Computed values

Calculations on the Ca-Ag-Ga compound CaAg₃Ga₂ in Cmmm, orthorhombic (under biaxial strain of +2% in the (001) plane, other dimensions fixed) with DFT (r2SCAN) (remark: doubtful) yield a ΔE vs. the undeformed cell of 7.595 meV/atom.
Calculations on the Cs-Au-Bi compound Cs₂AuBi in Cmcm, orthorhombic (under biaxial strain of +3% in the (001) plane, other dimensions fixed) with DFT-PBEsol yield a ΔE vs. the undeformed cell of 7.133 meV/atom and an average of the two in-plane principal stresses (tension taken as positive) of 0.842 GPa.
With DFT-PBEsol, we obtain for B2AsN in P-4m2 (+1.5% biaxial strain in the (001) plane, other dimensions held) a ΔE vs. the undeformed cell of 5.803 meV/atom and an average of the two in-plane principal stresses (tension taken as positive) of 6.973 GPa.
With GFN1-xTB (tight binding), we obtain for Al₂Ga₂NP₃ in P3m1, trigonal (+3% uniaxial deformation along [0001], cell otherwise fixed) a ΔE vs. the undeformed cell of 7.466 meV/atom and a σ (uniaxial, tension positive) of 3.897 GPa.
Calculations on B2 FeSi (under biaxial strain of +1.5% in the (111) plane, other dimensions fixed) with PET-MAD-S 1.6 (machine-learned potential) yield a ΔE vs. the undeformed cell of 7.642 meV/atom and an average of the two in-plane principal stresses (tension taken as positive) of 7.703 GPa.
Calculations on rhombohedral WS₂ (+3.6% uniaxial deformation along [112̄0], cell otherwise fixed) with rev-vdW-DF2 yield a ΔE vs. the undeformed cell of 15.34 meV/atom and a σ (uniaxial, tension positive) of 7.619 GPa.
With PET-MAD-S 1.6 (machine-learned potential), we obtain for the calcium vanadium oxide CaV₂O₆ in C2/m, monoclinic (-3% equibiaxial strain in (001)) a ΔE vs. the undeformed cell of 7.043 meV/atom and an average of the two in-plane principal stresses (tension taken as positive) of -2.494 GPa.
With SevenNet-l3i5 (machine-learned potential), we obtain for rhombohedral NbKO₃ in R3m, rhombohedral (shear strain of +4.5% between the [112̄0] and [11̄00] directions) a ΔE vs. the undeformed cell of 4.826 meV/atom and a τ_shear of 2.520 GPa.